DFT results

Calculations on ordered WTe0.5S1.5 (space group P-6m2, #187) with r2SCAN+rVV10 yield a formation energy of -0.6 eV/atom.
With r2SCAN+U, we obtain for V3O4 (space group P-1, #2) a formation energy of -2.4 eV/atom.
Calculations on RbSnF3 (space group P2_1/c, #14) with r2SCAN yield a formation energy of -2.7 eV/atom.
With r2SCAN+rVV10, we obtain for Ba2AuSnSe5 (space group Cmc2_1, #36) a formation energy of -1.2 eV/atom.